| formula | space group | functional | remark | result |
|---|---|---|---|---|
| Al₄Fe₃Mn₄Ti₄V | P4̄3m | DFT (PBEsol) | doubtful | unit-cell volume 203.2 Å³; number of formula units Z 1 |
| Li₆MoO₆ | R3̄ | DFT (r2SCAN) | - | unit-cell volume (hexagonal axes, Z = 3) 378.1 Å³; volume per atom 9.696 Å³ |
| AuCuIn₂ | P3̄m1 | DFT (PBEsol) | - | unit-cell volume (4 atoms) 80.09 Å³ |
| In₂Ni₂Sc | P3̄m1 | DFT (r2SCAN) | - | unit-cell volume 87.75 Å³; number of atoms in the cell 5; volume per atom 17.55 Å³ |
| GaSe₅Sr₂Tm | Cmc2₁ | r2SCAN+rVV10 | - | unit-cell volume 947.5 Å³; number of formula units Z 4 |
| BiLa₈O₂₄Sc₇ | P1̄ | hybrid DFT (HSE06) | - | unit-cell volume 546.4 Å³; number of atoms in the cell 40; volume per atom 13.66 Å³ |
| Nb₂Te | P4/nmm | vdW-DF3-opt2 | - | unit-cell volume (Z = 2) 128.2 Å³; volume per atom 21.36 Å³ |
| AsBO₅Zn | P3₁21 | hybrid DFT (HSE06) | - | unit-cell volume (24 atoms) 248.2 Å³ |
| Hg₄MgSSe₄ | R3m | DFT (PBEsol) | - | unit-cell volume (hexagonal axes) 829.3 Å³; number of formula units Z 3 |
| triiron silicide (Fe₃Si) | Fm3̄m | DFT (PBE) | - | unit-cell volume (16 atoms) 177.6 Å³ |
| NbSSe₇W₃ | P3m1 | rev-vdW-DF2 | - | unit-cell volume 247.1 Å³; number of formula units Z 1 |
| Al₃GaN₄ | Cc | SevenNet-l3i5 (machine-learned potential) | - | unit-cell volume (32 atoms) 348.5 Å³ |